- Cs3CdIn3Br8 in No. 166: r²SCAN+rVV10 EFG tensor eigenvalue V_zz for In -2.69 ×10²¹ V/m², η_Q(In) 0.66, In NQCC (absolute value) 50.3 MHz, position of the highest-frequency peak in the indium NQR spectrum 8.08 MHz
- RbGaZrBr6 in No. 163: r²SCAN+rVV10 EFG tensor eigenvalue V_zz for Rb 0.30 ×10²¹ V/m², η_Q(Rb) 0.00, Rb NQCC (absolute value) 0.957 MHz, position of the highest-frequency peak in the rubidium NQR spectrum 0.478 MHz, EFG tensor eigenvalue V_zz for Ga 0.70 ×10²¹ V/m², η_Q(Ga) 0.00
- CoPdSe4 in No. 10: r²SCAN+rVV10 EFG tensor eigenvalue V_zz for Co 2.18 ×10²¹ V/m², η_Q(Co) 0.65, Co NQCC (absolute value) 22.1 MHz, position of the highest-frequency peak in the cobalt NQR spectrum 4.53 MHz
- C6H14O2S2 in No. 2: r²SCAN+rVV10 EFG tensor eigenvalue V_zz for O 16.1 ×10²¹ V/m², η_Q(O) 0.30, O NQCC (absolute value) 9.98 MHz, position of the highest-frequency peak in the oxygen NQR spectrum 2.94 MHz, EFG tensor eigenvalue V_zz for S -18.5 ×10²¹ V/m², η_Q(S) 0.35
- BaTe in No. 194: r²SCAN+rVV10 EFG tensor eigenvalue V_zz for Ba -5.46 ×10²¹ V/m², η_Q(Ba) 0.00, Ba NQCC (absolute value) 31.2 MHz, position of the highest-frequency peak in the barium NQR spectrum 15.6 MHz, EFG tensor eigenvalue V_zz for Te -2.10 ×10²¹ V/m², η_Q(Te) 0.00
- CsAgZnI4 in No. 11: r²SCAN+rVV10 EFG tensor eigenvalue V_zz for Zn 2.08 ×10²¹ V/m², η_Q(Zn) 0.44, Zn NQCC (absolute value) 6.12 MHz, position of the highest-frequency peak in the zinc NQR spectrum 1.77 MHz
- Ba2LaRh in No. 160: r2SCAN meta-GGA EFG tensor eigenvalue V_zz for La 2.79 ×10²¹ V/m², η_Q(La) 0.00, La NQCC (absolute value) 13.9 MHz, position of the highest-frequency peak in the lanthanum NQR spectrum 2.98 MHz, EFG tensor eigenvalue V_zz for Rh -3.68 ×10²¹ V/m², η_Q(Rh) 0.00
- Ca3PbBr6Cl2 in No. 12: r²SCAN+rVV10 EFG tensor eigenvalue V_zz for Pb 4.13 ×10²¹ V/m², η_Q(Pb) 0.69, EFG tensor eigenvalue V_zz for Cl -5.34 ×10²¹ V/m², η_Q(Cl) 0.49, Cl NQCC (absolute value) 10.5 MHz, position of the highest-frequency peak in the chlorine NQR spectrum 5.48 MHz
- NbV2Ga4 in No. 139: r2SCAN meta-GGA EFG tensor eigenvalue V_zz for Nb 6.42 ×10²¹ V/m², η_Q(Nb) 0.00, Nb NQCC (absolute value) 49.7 MHz, position of the highest-frequency peak in the niobium NQR spectrum 8.28 MHz, EFG tensor eigenvalue V_zz for V -3.73 ×10²¹ V/m², η_Q(V) 0.00
- LaRh2GaP in No. 129: r2SCAN meta-GGA EFG tensor eigenvalue V_zz for La 5.71 ×10²¹ V/m², η_Q(La) 0.00, La NQCC (absolute value) 28.5 MHz, position of the highest-frequency peak in the lanthanum NQR spectrum 6.10 MHz, EFG tensor eigenvalue V_zz for Ga -3.06 ×10²¹ V/m², η_Q(Ga) 0.00
- KMnAlF6 in No. 62: r²SCAN+U EFG tensor eigenvalue V_zz for K -1.51 ×10²¹ V/m², η_Q(K) 0.17, K NQCC (absolute value) 2.20 MHz, position of the highest-frequency peak in the potassium NQR spectrum 1.11 MHz, EFG tensor eigenvalue V_zz for Mn -5.15 ×10²¹ V/m², η_Q(Mn) 0.61
- Y3AlO6 in Cmc21: r2SCAN meta-GGA EFG tensor eigenvalue V_zz for Al -1.41 ×10²¹ V/m², η_Q(Al) 0.39, Al NQCC (absolute value) 4.98 MHz, position of the highest-frequency peak in the aluminum NQR spectrum 1.45 MHz